First-principles data

crystal	symmetry	method	result
Al7Sr2Zn	P-4m2	r2SCAN meta-GGA	unscreened Drude plasma energy 4.15 eV; minimum unscreened ħω_p over polarizations 1.85 eV; position of the lowest plasmon resonance 12.80 eV; solar energy absorption of an opaque layer 40 %; VLT (10 nm film) 13 %; hyperbolic bandwidth 0.00 eV
Ba2AgZn2Al	Ibam	r2SCAN meta-GGA	unscreened Drude plasma energy 3.10 eV; minimum unscreened ħω_p over polarizations 1.67 eV; position of the lowest plasmon resonance 9.43 eV; −ε_1/ε_2 at 633 nm 0.32; solar energy absorption of an opaque layer 39 %; VLT (10 nm film) 31 %